## ordered Ba0.25Sr0.75ZrO3 [#6]
r2SCAN results
V/N: 14.2 A^3/atom

## Ti2FeCo [P4/mmm]
r2SCAN+SOC results
μ₀M_spin: 0.22 T

## B3N2P [I-4m2]
PET-OMat-S (machine-learned potential) results
lowest zone-center optical phonon frequency (negative if imaginary): 315.8 cm^-1
lattice thermal conductivity at 300 K, averaged over x, y and z: 152.0 W m⁻¹ K⁻¹
κL perpendicular to c at 300 K: 175.4 W m⁻¹ K⁻¹
c-axis κ_lat at 300 K: 105.2 W m⁻¹ K⁻¹
isotropic average of the lattice thermal conductivity tensor at 300 K in the absence of isotopic disorder: 166.1 W m⁻¹ K⁻¹

## KCoO2 [#129]
r2SCAN+U shifted to the HSE06 gap results
lowest photon energy with direct absorption coefficient α_dir ≥ 1 μm⁻¹: 3.32 eV
theoretical absorption onset energy minus bandgap: 0.08 eV
lowest photon energy with direct absorption coefficient α_dir ≥ 10 μm⁻¹: 3.60 eV
linear absorption coefficient (direct transitions, 589 nm): 0.00 per μm
ideal solar conversion efficiency of a 0.5 micron thick PV cell without phonon-assisted absorption: 2.1 %

## HfZn3Ga3 [#166], Pb atom occupying a Ga lattice site, 1 out of 12
PBEsol results
D(E) averaged from about 0.4 eV below to about 0.4 eV above EF: 0.263 states/eV per atom

## NaLi2Nb3N6 [#12]
r2SCAN results
conduction-band effective mass along b: 0.54 m0
effective electron mass at 23° to the [101] direction: 0.57 m0
effective electron mass at 18° to the [10−1] direction: 1.0 m0

## TaPdNiTe3, two-dimensional structure
PBEsol results
remark: doubtful
D(E) averaged from about 0.4 eV below to about 0.4 eV above EF: 0.457 states/eV per atom

## ordered Cs0.5Li0.5AgCl2 [#121]
r2SCAN+rVV10 results
average Bader volume per Cs atom: 33.5 Å3
average Bader volume per Li atom: 3.5 Å3
average Bader volume per Ag atom: 24.2 Å3
average Bader volume per Cl atom: 30.5 Å3

## In4NP2As [#156]
PET-MAD-S 1.6 (machine-learned potential) results
C44: 26.03 GPa
ν (Hill average): 0.312
HV (empirical estimate): 4.618 GPa
longitudinal acoustic velocity (polycrystalline average): 4.566 km/s
polycrystalline shear wave velocity: 2.386 km/s
elastic Debye temperature θD: 277.2 K

## double perovskite Sr2GdRuO6
r2SCAN results
net magnetization: 0.00 μB per atom

## Cs6H2BrF3 [#12]
r2SCAN+rVV10 results
number of electrons in occupied 5p states per Cs atom: 5.9
barycentre of the filled part of the Cs 5p band referenced to the valence band edge Ev: -8.03 eV
number of electrons in occupied 1s states per H atom: 1.6
barycentre of the filled part of the H 1s band referenced to the valence band edge Ev: -0.09 eV
number of electrons in occupied 4p states per Br atom: 5.8
barycentre of the filled part of the Br 4p band referenced to the valence band edge Ev: -2.13 eV

## Ru4PtAl5 [#123], fixed Co4PtAl5 cell
MACE-MPA-0 (machine-learned potential) results
lowest zone-center optical phonon frequency (negative if imaginary): 84.92 cm^-1